DFT results

Within PBE, tetragonal GaScN$_{2}$ (space group P-4m2) is found to have a cell volume of 53.37 Å³ and a number of atoms in the cell of 4.

Within r2SCAN, rhombohedral CdZnTe$_{2}$ (space group R3m) is found to have a cell volume (hexagonal axes) of 382.0 Å³, a number of atoms in the cell of 12 and a volume per atom of 31.83 Å³.

Within PBE, orthorhombic Hf$_{2}$Ti$_{4}$SiGeO$_{16}$ (space group I222) is found to have a cell volume of 572.4 Å³, a number of formula units Z of 2 and a volume per atom of 11.92 Å³.

Within PBE, trigonal B$_{2}$NAs (space group P3m1) is found to have a cell volume of 39.65 Å³ and a number of formula units Z of 1.

triclinic C$_{20}$H$_{22}$N$_{2}$O$_{10}$ (space group P-1) was studied in r2SCAN+rVV10, where its cell volume equals 460.1 Å³ and its number of atoms in the cell equals 54.

Within r2SCAN, cubic MnGe (space group P2$_{1}$3) is found to have a cell volume (Z = 4) of 114.5 Å³ and a volume per atom of 14.31 Å³.

Within EAM (force field), PtAl (space group Pmmn) (remark: doubtful: it relaxed to a cell whose proportions differ from the given one's by over 8%) is found to have a cell volume of 60.90 Å³, a number of atoms in the cell of 4 and a volume per atom of 15.22 Å³.

monoclinic LaIr (space group C2/m) was studied in optB88-vdW, where its cell volume (Z = 4) equals 230.5 Å³.

hexagonal Ti$_{2}$Ru$_{2}$Si (space group P6$_{3}$/mmc) was studied in r2SCAN, where its cell volume equals 420.0 Å³ and its number of atoms in the cell equals 30.

tetragonal ZrSi$_{4}$C$_{5}$ (space group I-4) was studied in PBEsol, where its cell volume equals 226.8 Å³ and its number of formula units Z equals 2.

orthorhombic Gd$_{3}$Pd$_{3}$CdSn$_{2}$ (space group Amm2) was studied in PBEsol, where its cell volume equals 385.4 Å³ and its number of formula units Z equals 2.

Within HISS, orthorhombic Ba$_{3}$Y (space group Cmmm) is found to have a cell volume (8 atoms) of 438.7 Å³ and a volume per atom of 54.83 Å³.

rhombohedral GdYO$_{2}$ (space group R-3m) was studied in r2SCAN, where its cell volume (hexagonal axes) equals 218.9 Å³ and its number of formula units Z equals 3.

Within PBEsol, hexagonal NbPtAl (space group P-62m) is found to have a cell volume (Z = 3) of 141.6 Å³.

cubic Tl$_{3}$PaS$_{4}$ (space group I-43m) was studied in r2SCAN+rVV10, where its cell volume (16 atoms) equals 450.6 Å³ and its volume per atom equals 28.16 Å³.

cubic NbWMoNi (space group F-43m) was studied in PBE, where its cell volume equals 244.5 Å³, its number of atoms in the cell equals 16 and its volume per atom equals 15.28 Å³.

Ho3Er3Ta4B20 (space group P6/mmm) was studied in r2SCAN+rVV10, where its cell volume equals 312.0 Å³ and its number of formula units Z equals 1.

L12 PdCo$_{3}$ was studied in PBEsol, where its cell volume equals 46.29 Å³ and its number of atoms in the cell equals 4.

orthorhombic Cs$_{8}$NaYZr$_{3}$As$_{8}$ (space group P222) was studied in r2SCAN, where its cell volume equals 823.4 Å³ and its number of formula units Z equals 1.

hexagonal ReTe$_{2}$ (space group P6$_{3}$/mmc) was studied in rev-vdW-DF2, where its cell volume equals 156.4 Å³ and its number of formula units Z equals 2.

Within SevenNet-l3i5 (machine-learned potential), ZrSiC2 (space group P3m1) is found to have a cell volume of 107.6 Å³ and a number of atoms in the cell of 8.

tetragonal SrZnSi$_{3}$ (space group I4mm) was studied in PET-OMAD-S (machine-learned potential), where its cell volume equals 187.8 Å³ and its number of atoms in the cell equals 10.

Within PBEsol, triclinic AgLiIn$_{2}$Te$_{4}$ (space group P1) is found to have a cell volume (16 atoms) of 521.2 Å³.

orthorhombic FeB (space group Pnma) was studied in MACE-MPA-0 (machine-learned potential), where its cell volume (8 atoms) equals 62.46 Å³ and its volume per atom equals 7.807 Å³.